Computed values

According to r2SCAN+rVV10, the (001) surface of NbRhNi2 in Pmmn (4.6 Å film) has a vacuum work function of 4.49 eV.
According to r2SCAN, Ag2La2Zn15 in R-3m, #166 has an electronic density of states at the Fermi level N(E_F) of 0.37 per eV per atom.
At the rVV10 level, C17H10N5O8S4 in P-1 (remark: doubtful) shows a hole conductivity effective mass (directional harmonic mean) of 2.870 mₑ.
According to G0W0 from r2SCAN, Te2Tl in P-3m1, #164 has a G0W0 electron lifetime at 2 eV of 2.6 fs, an electron IMFP at 2 eV (G0W0) of 1.4 nm, an electron IMFP at 5 eV (G0W0) of 2.3 nm, a G0W0 quasiparticle lifetime of holes 2 eV below the Fermi level of 3.9 fs and a hole IMFP at 2 eV (G0W0) of 2.7 nm.
At the r2SCAN level, BClMg2N2 in Pbca, #61 shows an average atomic basin volume of magnesium from Bader analysis of 5.6 Å^3, an average atomic basin volume of boron from Bader analysis of 2.9 Å^3, an average atomic basin volume of nitrogen from Bader analysis of 21.1 Å^3 and an average atomic basin volume of chlorine from Bader analysis of 29.3 Å^3.
According to vdW-DF-cx, AlB2-type ZrB2 in P6/mmm has a lowest Γ-point phonon frequency excluding acoustic modes (imaginary reported as negative) of 456.7 1/cm.
At the HSE06 level, SrGeO3 in P-1 (temperature: 300) shows a phonon thermal conductivity in the direction of highest conductivity at room temperature from HSE06 Boltzmann transport calculations of 2.21 W/(m·K), an isotropic average of κ_l at room temperature in the absence of isotopic disorder (HSE06 Boltzmann transport calculation) of 1.84 W/(m·K), a 4-phonon scattering normalised by total scattering for heat-transporting modes at room temperature (phonon Boltzmann equation, HSE06 hybrid DFT) of 7.3 %, a thermal-conductivity-weighted median phonon mean free path at room temperature from HSE06 BTE calculations of 23.7 nm, a lattice thermal conductivity along the a axis at room temperature from the Boltzmann transport equation with HSE06 of 1.70 W/(m·K) and a bb component of the lattice thermal conductivity tensor at room temperature (BTE with HSE06 force constants) of 1.81 W/(m·K).
At the r2SCAN level, Y3Mg3PdCuZn in P-6 shows a λ_e-ph of 0.44, a relative contribution of the three lowest phonon branches to λ of 28 %, a superconducting critical temperature T_c of 0.45 K, an anisotropic superconducting transition temperature of 0.48 K, a Tc (McMillan) of 0.53 K and an Allen–Dynes T_c of 0.54 K.
At the PBEsol+SOC level, In4La3Y in P4/mmm, #123 shows an electronic density of states near the Fermi level (within about 0.2 eV) of 0.556 states/eV per atom.
At the r2SCAN+rVV10 level, the cubic Cu3TaSe4(100)/orthorhombic SrBi2Ta2O9(100) interface shows a shortest distance across the interface of 2.03 Å.
According to r2SCAN, IrLaSi in P4/nmm, #129 has a ΔH_f of -1.02 eV per atom.
At the r2SCAN+rVV10 level, C11H14ClN3O2S in P-1, #2 shows an elastic tensor component C11 of 29.0 GPa, an elastic tensor component C12 of 11.5 GPa, an elastic tensor component C13 of 5.9 GPa, an elastic tensor component C22 of 16.2 GPa, an elastic tensor component C23 of 3.9 GPa and an elastic tensor component C33 of 39.2 GPa.